[r2SCAN meta-GGA] tetragonal Th2Ir2In [No. 127]: net magnetic moment μ = 0.00 μB/atom
[GGA-PBEsol] tetragonal VSi3 [No. 139]: enthalpy of formation = 0.00 eV atom⁻¹
[r²SCAN+D4] C5H3NI2 [Fmm2]: net magnetic moment μ = 0.00 μB/atom
[HSE06@PBE] (11-20) trigonal ordered Mg0.5Zn0.5Te surface [No. 156], film thickness 6.6 Å: calculated band gap = 2.98 eV